Computed values

Crystal	Space group	Theory	Remark	Energy cost of O2 loss [eV per molecule]
Ag2BiNbO6	R3, No. 146	r²SCAN	the crystal is unstable	-2.00
PbTi2SnO6	Amm2, No. 38	r2SCAN+U	the crystal is unstable	5.40